First-principles data

1. BaCdFSb (space group #129): r2SCAN and r2SCAN+rVV10 εs 17.4
2. Al5As2P3 (space group #160), +1.5% biaxial strain parallel to (0001): PBEsol εs 11.1
3. sodium tetrahydroxoborate (space group #19): r2SCAN εs 5.6
4. AsCs2LiO4 (space group #36): r2SCAN εs 7.8